At the HSE06 level, Sr6BiAl(BO3)6 in R-3 shows a cell volume V (hexagonal axes) of 1194 Å³ and a number of formula units Z of 3.